DFT (PBEsol) predicts that orthorhombic AgInBi (Imm2, orthorhombic) has a unit cell volume of 143.9 Å³ and a number of atoms in the cell of 6. DFT (PBEsol) gives YLu3Zn2In2 (P-4m2) a unit cell volume (Z = 1) of 180.6 Å³. DFT (PBEsol) gives ZrGa2 (Imma) a cell volume (12 atoms) of 204.7 Å³. r2SCAN+rVV10 predicts that orthorhombic PaOF<sub>3</sub> (Cmmm, orthorhombic) has a conventional cell volume of 381.8 Å³ and a number of formula units Z of 4. r2SCAN+U predicts that MnTaO4 (P-1) has a unit-cell volume (Z = 2) of 132.7 Å³. DFT (LDA) gives cubic Ag<sub>3</sub>Cd (Pm-3m, cubic) a cell volume V (Z = 1) of 66.53 Å³ and a volume per atom of 16.63 Å³. DFT (PBEsol) predicts that monoclinic PbZn<sub>4</sub>S<sub>2</sub>Te<sub>3</sub> (Cm, monoclinic) has a unit-cell volume of 529.6 Å³ and a number of formula units Z of 2. r2SCANh predicts that monoclinic Hg<sub>11</sub>Cd<sub>12</sub>FeO<sub>24</sub> (C2/m, monoclinic) has a volume of the unit cell of 1481 Å³ and a number of formula units Z of 2. r2SCAN+rVV10 gives Sr2NdO3 (Immm) a volume of the conventional unit cell (Z = 2) of 196.8 Å³ and a volume per atom of 16.40 Å³. DFT (r2SCAN) gives tetragonal Mg<sub>2</sub>Ag<sub>6</sub>In (P4<sub>2</sub>/mnm, tetragonal) a conventional cell volume (18 atoms) of 324.2 Å³ and a volume per atom of 18.01 Å³. r2SCAN+rVV10 predicts that rhombohedral CdTlAs<sub>3</sub>O<sub>6</sub> (R3, rhombohedral) has a volume of the conventional unit cell (hexagonal axes, 33 atoms) of 629.1 Å³. r2SCAN+rVV10 gives BaCN2 (R-3m) a conventional cell volume (hexagonal axes, Z = 3) of 242.0 Å³ and a volume per atom of 20.17 Å³. r2SCAN+rVV10 gives monoclinic MgP<sub>4</sub>Te (Pc, monoclinic) a cell volume V of 1211 Å³ and a number of atoms in the cell of 48. BLYP gives orthorhombic rubidium titanyl arsenate (RbTiO(AsO<sub>4</sub>)) (Pna2<sub>1</sub>, orthorhombic) a unit cell volume (Z = 8) of 1025 Å³ and a volume per atom of 16.02 Å³. DFT (PBEsol) predicts that Sr4Cd2BiSb3 (Cm) has a cell volume of 659.0 Å³, a number of atoms in the cell of 20 and a volume per atom of 32.95 Å³. PET-OMAD-S (machine-learned potential) gives hexagonal ScHf<sub>3</sub> (P6<sub>3</sub>/mmc, hexagonal) a unit-cell volume of 174.6 Å³ and a number of atoms in the cell of 8. PET-OMat-S (machine-learned potential) gives rhombohedral Ga<sub>3</sub>BSb<sub>4</sub> (R3m, rhombohedral) a conventional cell volume (hexagonal axes, 24 atoms) of 647.5 Å³. r2SCANh predicts that cubic InTaO<sub>3</sub> (Fd-3m, cubic) has a conventional cell volume (80 atoms) of 1178 Å³. r2SCAN+D3(BJ) predicts that triclinic InGaSeTe (P1, triclinic) has a unit cell volume of 117.4 Å³ and a number of formula units Z of 1. DFT (PBEsol) gives In2GaAs3 (Imm2) a unit-cell volume of 314.9 Å³ and a number of atoms in the cell of 12. PET-OMat-S+D3(BJ) (machine-learned potential) gives layered hexagonal AlN (P63/mmc) a unit-cell volume of 38.74 Å³ and a number of formula units Z of 2. OFR2 predicts that tetragonal Mg<sub>2</sub>Zn<sub>2</sub>SeTe<sub>3</sub> (P-4m2, tetragonal) has a unit-cell volume of 229.5 Å³, a number of formula units Z of 1 and a volume per atom of 28.68 Å³. DFT (r2SCAN) predicts that monoclinic Cu<sub>3</sub>In<sub>3</sub>O<sub>8</sub> (P2<sub>1</sub>/c, monoclinic) has a conventional cell volume (28 atoms) of 339.1 Å³. PET-OMAD-S (machine-learned potential) gives rhombohedral sodium metathioborate (NaBS<sub>2</sub>) (R3m, rhombohedral) a unit-cell volume (hexagonal axes) of 210.1 Å³ and a number of atoms in the cell of 12. DFT (PBEsol) gives tetragonal In<sub>3</sub>Ir<sub>2</sub>Ag (P4/mmm, tetragonal) a unit cell volume of 105.1 Å³, a number of formula units Z of 1 and a volume per atom of 17.52 Å³. PET-MAD-S 1.6 (machine-learned potential) gives MgHgTe2 (Fd-3m) a volume of the conventional unit cell (64 atoms) of 1780 Å³ and a volume per atom of 27.81 Å³. HISS predicts that Al5P3BiSb (R3m) has a unit cell volume (hexagonal axes, 30 atoms) of 717.7 Å³. PET-OMAD-S (machine-learned potential) gives Cd6TeS2Se3 (C2) a cell volume of 668.1 Å³ and a number of atoms in the cell of 24. DFT (r2SCAN) predicts that AgGaAl14 (Amm2) has a unit cell volume of 515.8 Å³, a number of formula units Z of 2 and a volume per atom of 16.12 Å³. DFT (r2SCAN) predicts that orthorhombic K<sub>2</sub>CuNbSe<sub>4</sub> (Fddd, orthorhombic) has a volume of the conventional unit cell of 1888 Å³ and a number of formula units Z of 8. MEAM (force field) gives orthorhombic MnNi (Amm2, orthorhombic) a volume of the unit cell of 46.92 Å³ and a number of atoms in the cell of 4. DFT (PBEsol) gives tetragonal SrZnCuGe<sub>2</sub> (I-4m2, tetragonal) a unit cell volume of 186.8 Å³, a number of atoms in the cell of 10 and a volume per atom of 18.68 Å³.